{"compound": "MnCuIn2S4", "space_group": "No. 38", "method": "MACE-MPA-0 (machine-learned potential)", "average volume per atom [Å3/atom]": 23.1}
{"compound": "C10H8Cl2F2N2Pt", "space_group": "P-1", "system": "at 0.5 GPa", "method": "LDA", "calculated Eg [eV]": 2.18}
{"compound": "V2TlRb3O8", "space_group": "No. 164", "method": "r²SCAN", "number of electrons in occupied 3d states per V atom": 3.0, "occupied V 3d band center relative to the valence band maximum [eV]": -2.62, "number of electrons in occupied 2p states per O atom": 4.9, "occupied O 2p band center relative to the valence band maximum [eV]": -1.60}
{"compound": "Ag2KCsF6", "space_group": "No. 97", "method": "SevenNet-l3i5 (machine-learned potential)", "remark": "doubtful", "formation enthalpy [eV per atom]": -1.91}
{"compound": "Cd2Cr3O8", "space_group": "P-1", "method": "r2SCAN+U shifted to the HSE06 gap", "calculated onset energy in excess of the band gap Eg [eV]": 0.07, "threshold energy for direct absorption of 10 per micrometer [eV]": 2.19, "ideal solar conversion efficiency of a 0.5 micron thick PV cell without phonon-assisted absorption [%]": 21.2}
{"compound": "IrTiHf", "space_group": "No. 74", "method": "r²SCAN", "density of states at the Fermi level with spin-orbit coupling [per eV per atom]": 0.72, "cohesive energy including spin-orbit coupling [eV per atom]": 6.54}
{"compound": "ScPdBaS3", "space_group": "No. 63", "method": "r²SCAN", "remark": "metallic, and in good metals electrons carry most of the heat", "vl [km s⁻¹]": 4.48, "shear sound velocity [km s⁻¹]": 2.29, "average speed of sound [km s⁻¹]": 2.56, "θD [K]": 272, "minimum lattice contribution to the thermal conductivity [W/m-K]": 0.64}
{"compound": "Rh6ScGe4", "space_group": "No. 187", "method": "r²SCAN", "number of electrons in occupied 4p states per Ge atom": 2.7, "occupied Ge 4p band centre relative to EF [eV]": -4.13}
{"compound": "PtPd2Au", "space_group": "P4/mmm", "method": "HSE", "remark": "without LO-TO splitting", "top zone-centre optical mode [cm⁻¹]": 202}
{"compound": "TiN(001)/YB2(10−11) (aluminium diboride type)", "method": "r2SCAN+rVV10", "remark": "this method failed its lab check", "W_sep [J/m^2]": 2.04, "work of adhesion (lesser of the work of separation and twice the metal surface energy) [J/m^2]": 2.04, "contact angle [degrees]": 82}
{"compound": "amorphous Sr0.8Al0.2O1.1 on 4H-SiC", "method": "r2SCAN with hybrid band edges", "remark": "a learned potential made the glass", "valence band offset (barrier for holes from 4H-SiC into Sr0.8Al0.2O1.1) [eV]": 1.953}
{"compound": "C5H9CdClN2S3", "space_group": "No. 2", "method": "r2SCAN+rVV10", "shortest H–C bond length [angstrom]": 1.09, "shortest N–C bond length [angstrom]": 1.17, "shortest C–S bond length [angstrom]": 1.63, "shortest N–Cd bond length [angstrom]": 2.28, "shortest H–Cl bond length [angstrom]": 2.56}
{"compound": "Bi3Ca5F", "space_group": "No. 140", "system": "Te replacing Bi (Te(Bi)), Wyckoff position 8h (0.34, 0.84, 0), at the chemical potential limit most favourable to the defect", "method": "r2SCAN+rVV10 with HSE06 band edges", "defect formation energy with EF halfway between the VBM and CBM [eV]": 0.16}
{"compound": "Sn2CdMgP2As2", "space_group": "No. 1", "system": "+3% uniaxial deformation along [100]", "method": "r²SCAN", "remark": "without LO-TO splitting", "top zone-centre optical mode [cm⁻¹]": 346}
{"compound": "RuNi5V2", "space_group": "No. 55", "method": "r²SCAN", "absorption cross section per unit volume of a small sphere in water from 400 to 700 nm [μm²/μm³]": 7.3, "absorption cross section per unit volume of a small sphere in water from 700 to 1350 nm [μm²/μm³]": 2.0}
{"compound": "bismuth selenite (Bi2(SeO3)3)", "space_group": "No. 14", "system": "holes", "method": "HSE", "remark": "The holes are so heavy that they may hop rather than move in bands, which the calculation assumes", "Seebeck coefficient S at T = 600 K and doping concentration 1e+18 cm⁻³ [μV/K]": 749, "Seebeck coefficient S at T = 600 K and doping concentration 1e+19 cm⁻³ [μV/K]": 551, "Seebeck coefficient S at T = 600 K and doping concentration 1e+20 cm⁻³ [μV/K]": 352, "Seebeck coefficient S at T = 600 K and doping concentration 1e+21 cm⁻³ [μV/K]": 153}
{"compound": "Na3Li3Fe2F12", "space_group": "Ia-3d", "system": "at 300 K", "method": "r2SCAN+U", "median free path ℓ of the phonons that carry heat [nm]": 10, "median heat-carrier speed [km s⁻¹]": 2.7, "median heat-carrier lifetime [ps]": 3.8}
{"compound": "Pd7MnP2", "space_group": "No. 139", "system": "(101) surface, outermost layer half a plane of Pd, subsurface Pd and P", "method": "r²SCAN", "work function [eV]": 4.58}
{"compound": "S in place of Si at the interface of TiSi(001) on Si(111)", "system": "0.49×10¹⁴ per cm²", "method": "r²SCAN", "remark": "an idealized interface; this method failed its lab check", "n-SBH shift relative to the undoped interface [eV]": -0.03}
{"compound": "NpPbRb2Br8", "space_group": "No. 10", "method": "r2SCAN+U", "net spin moment [μ_B/atom]": 0.25}
{"compound": "Nb2LiNaO4", "space_group": "No. 164", "system": "600 K", "method": "r²SCAN", "phonon frequency at which cumulative κ_lat reaches 50% of the total [cm⁻¹]": 169, "phonon frequency at which cumulative κ_lat reaches 90% of the total [cm⁻¹]": 297}
{"compound": "monocalcium aluminate-II", "system": "Ho replacing Ca (Ho(Ca)), 4e Wyckoff site, (x, y, z) = (0.47, 0.24, 0.15)", "method": "r2SCAN with HSE06 band edges", "remark": "further charges may be stable", "non-4f unpaired-electron count for net charge +1": 0.00, "non-4f unpaired-electron count for net charge 0": 1}
{"compound": "niobium tetrachloride (NbCl4)", "space_group": "No. 139", "method": "r2SCAN+rVV10", "net spin moment [μ_B/atom]": 0.00}
{"compound": "amorphous Al0.8Li0.2O1.3", "method": "r2SCAN with HSE06's shift", "remark": "a learned potential made the glass", "calculated Tauc band gap [eV]": 5.50, "refractive index (633 nm)": 1.639}